AcInSn₂Br₈ (space group P-1, #2)
functional: r2SCAN+rVV10
mean Bader atomic volume of indium: 31.8 Å3
mean Bader atomic volume of actinium: 26.0 Å3
mean Bader atomic volume of tin: 26.1 Å3
mean Bader atomic volume of bromine: 40.7 Å3

Y₂NiRh (space group Amm2, #38)
functional: DFT-r2SCAN
Y-4d N(E_F) per eV per Y atom: 0.52
Ni-3d N(E_F) per eV per Ni atom: 0.30
Rh-4d N(E_F) per eV per Rh atom: 0.27

BaIn₄ (space group P-1, #2)
functional: DFT-r2SCAN
per-atom electron population of the occupied Ba(5p) states: 5.9
E_F-referenced center of mass of the occupied Ba 5p partial DOS: -14.14 eV
per-atom electron population of the occupied In(5s) states: 1.2
E_F-referenced center of mass of the occupied In 5s partial DOS: -5.53 eV
per-atom electron population of the occupied In(5p) states: 2.2
E_F-referenced center of mass of the occupied In 5p partial DOS: -2.76 eV

Ba₃Au₂Al₇ (space group R-3m, #166)
functional: DFT-r2SCAN
ε_2^inter(3 eV): 13
ε_2^inter(5 eV): 4.7

wurtz-kesterite Cu₂ZnSiS₄
functional: DFT-PBEsol
hole effective mass m_h* harmonically averaged over directions: 0.665 m_e

C15 PrFe2 (space group Fd-3m)
functional: DFT-r2SCAN
ε_2^inter(3 eV): 16
ε_2^inter(5 eV): 6.6

ordered BaTe₀.₂₅S₀.₇₅ (space group Cmmm, #65), calculated at 300 K
functional: r2SCAN+rVV10
phonon thermal conductivity in the a direction inside one 100 nm grain: 1.8 W/(m·K)
intragranular κ_lat along the b axis (grain size 100 nm): 1.5 W/(m·K)
lattice thermal conductivity κ_L of an individual 100 nm crystallite along the c axis: 1.9 W/(m·K)

C₂₂H₁₂S (space group P2₁, #4)
functional: r2SCAN+rVV10 shifted to the HSE06 gap
zero-frequency electronic refractive index: 2.21
optical dielectric constant: 4.89
refractive index at 589 nm: 2.60
Δn(λ → ∞): 0.847
optical anisotropy Δn (589 nm): 1.494
direct absorption onset at α = 1 μm⁻¹: 2.60 eV

Cu₂AlTeSe₂ (space group Cmc2₁, #36)
functional: DFT-r2SCAN
Drude plasma frequency: 2.37 eV
root-mean-square Fermi velocity: 3.07 ×10⁵ m/s
ρλ: 28.5 ×10⁻¹⁶ Ω m²
smallest intraband plasma frequency: 1.92 eV
max. plasma freq.: 2.86 eV
ρ × λ (best axis): 20.0 ×10⁻¹⁶ Ω m²

LuInBr6 (space group C2)
functional: r2SCAN+rVV10
hull distance: 11 meV per atom
E_coh per atom: 3.54 eV/atom
crystallographic density D_x: 5.02 g/cc

Ag₃Ni₂O₄ (space group P6₃/mmc, #194)
functional: DFT-r2SCAN
average spin moment m_s per Ni site including the moments it induces: 1.08 Bohr magnetons

W₂AlC (space group P6₃/mmc, #194)
functional: optB86b-vdW
electronic density of states near the Fermi level (within about 0.2 eV): 0.653 states/eV per atom

CaPd₄AuSn₂ (space group R-3m, #166)
functional: DFT-r2SCAN
unscreened free-carrier plasma energy ħω_p: 5.47 eV
lowest bare plasma energy over all polarisations: 3.72 eV
lowest plasmon energy: 11.96 eV
plasmonic FOM (−Re ε/Im ε) at 633 nm: 0.16
solar-weighted absorptance of an optically thick sample: 38 %
T_vis of a 10 nm film: 40 %

Cu₄ScS₄ (space group I-42m, #121)
functional: DFT-r2SCAN
Cu-3d N(E_F) per eV per Cu atom: 0.68
Sc-3d N(E_F) per eV per Sc atom: 0.38
S-3p N(E_F) per eV per S atom: 0.61

cubic GaSb, Zn–vacancy defect pair (Zn_Ga–Vac_Sb)
functional: DFT-HSE06
remark: the host may rearrange around Zn_Ga–v_Sb(-2)
(0/2−) CTL above the VBM: 0.55 eV
(0/2−) CTL below the CBM: 0.21 eV

rutile SnO₂, Nb–Sb defect pair (Nb_Sn–Sb_Sn)
functional: DFT-HSE06
(2+/+) CTL above the VBM: 2.78 eV
(2+/+) CTL below the CBM: 0.07 eV